r2SCAN+rVV10 predicts that triclinic BeSi₂Sb₂ [P1] has a unit cell volume (10 atoms) of 234.2 Å³. PBEsol predicts that tetragonal K₂BeSnSe₄ [I-42m] has a unit cell volume of 406.7 Å³, a number of formula units Z of 2 and a volume per atom of 25.42 Å³. LDA gives tetragonal Sc₃MoRu₂ [P4/mmm] a unit cell volume of 96.51 Å³ and a number of formula units Z of 1. SevenNet-l3i5 (machine-learned potential) gives rhombohedral PbSc₂RuO₆ [R3] a unit cell volume (hexagonal axes, 30 atoms) of 391.1 Å³. r2SCAN predicts that orthorhombic Sr₂BiO₄ [Pbam] has a unit cell volume (14 atoms) of 226.8 Å³. HSE06 predicts that tetragonal Mg₄PtCu₃ [P4/mmm] has a unit cell volume of 125.7 Å³ and a number of formula units Z of 1. PBEsol gives tetragonal VCr₇ [I4/mmm] a unit cell volume (16 atoms) of 181.2 Å³. PBEsol gives damiaoite (PtIn₂) a unit cell volume of 259.1 Å³ and a number of atoms in the cell of 12. r2SCAN predicts that monoclinic CaLaScHfO₆ [P2₁] has a unit cell volume (Z = 2) of 261.4 Å³ and a volume per atom of 13.07 Å³. SOGGA11 predicts that tetragonal CrNi [P4/mmm] has a unit cell volume (Z = 1) of 23.59 Å³. HSE06 gives scheelite-type lutetium orthovanadate a unit cell volume of 273.0 Å³, a number of formula units Z of 4 and a volume per atom of 11.38 Å³. OFR2 predicts that rhombohedral CoPd₂PtSe₆ [R-3] has a unit cell volume (hexagonal axes) of 568.6 Å³ and a number of atoms in the cell of 30. r2SCAN gives Y3Pd5 [Cmcm] a unit cell volume of 628.5 Å³, a number of atoms in the cell of 32 and a volume per atom of 19.64 Å³. HSE06 predicts that orthorhombic TlInS [Cmcm] has a unit cell volume (Z = 4) of 349.3 Å³. r2SCAN+U predicts that monoclinic Cu₂PdO₃ [C2/c] has a unit cell volume of 272.4 Å³ and a number of atoms in the cell of 24. PBEsol predicts that tetragonal BaCaHf₂O₆ [I-42m] has a unit cell volume of 272.6 Å³, a number of formula units Z of 2 and a volume per atom of 13.63 Å³. PBE predicts that orthorhombic potassium tetrachlorochromate(II) [Cmce] has a unit cell volume (Z = 4) of 786.8 Å³. PET-MAD-S 1.6 (machine-learned potential) gives triclinic Ge₄RuP₄ [P1] a unit cell volume (9 atoms) of 164.7 Å³. r2SCAN+rVV10 gives B1 gadolinium nitride a unit cell volume of 121.9 Å³ and a number of formula units Z of 4. r2SCAN+rVV10 gives triclinic Cs₂AgAsSe₄ [P-1] a unit cell volume (Z = 2) of 527.4 Å³. LDA gives B20 NiSi [P213] a unit cell volume of 87.28 Å³, a number of formula units Z of 4 and a volume per atom of 10.91 Å³. B1WC gives tetragonal Cs₂Sr₂PAs [P4mm] a unit cell volume of 232.3 Å³ and a number of formula units Z of 1. HSE06+D3(BJ) predicts that monoclinic Ca₄I₅Cl₃ [Cm] has a unit cell volume of 825.0 Å³ and a number of formula units Z of 2. r2SCAN predicts that tetragonal Ba₈HfTi₇O₂₄ [I4/mmm] has a unit cell volume of 1038 Å³ and a number of formula units Z of 2.